DFT results

Formula & Symmetry & Case & Method & HSE06-BTE ⟨κl⟩ at 300 K [W m⁻¹ K⁻¹] & Lowest principal lattice thermal conductivity (LTC) at 300 K from an HSE06 phonon BTE calculation [W m⁻¹ K⁻¹] & Lattice thermal conductivity anisotropy ratio κ_max/κ_min at 300 K (BTE, HSE06) & Mean frequency-normalised phonon linewidth at 300 K from HSE06 Boltzmann transport [%] & off-diagonal fraction κOD/κL at 300 K from phonon Boltzmann transport at the HSE06 level [%] \\
\hline
Zr₃MgLa₂Sr₂O₁₂ & P1 & temperature: 300 & Boltzmann equation in the hybrid HSE06 & 3.01 & 2.72 & 1.17 & 3.14 & 19.15 \\